We ran DFT (r2SCAN) on Al7BN8 (space group #156) and found that its compression modulus is 222 GPa.
When the sodium lead gallium fluoride NaPbGaF6 (space group #149) is calculated with r²SCAN shifted to the HSE06 gap + SOC, the refractive index n (λ → ∞) is 1.56, the high-frequency dielectric constant ε∞ is 2.43, the refractive index at a wavelength of 589 nm is 1.58, the long-wavelength refractive-index anisotropy is 0.001, the refractive-index anisotropy at 589 nm is 0.002 and the Abbe value is 42.
When the Ni-Pt-Zn compound Ni4Pt5Zn (space group #123) is calculated with r²SCAN + SOC, the spin magnetization μ₀M is 0.44 T.
When the strontium lutetium oxide Sr3Lu4O9 (space group #146) is calculated with DFT (r2SCAN), the maximum squared thickness-shear coupling factor is 0.9 %, the maximum effective transverse piezoelectric stress constant of a clamped thin film is 0.31 C/m² and the highest figure of merit for piezoelectric energy harvesting is 0.8 GPa.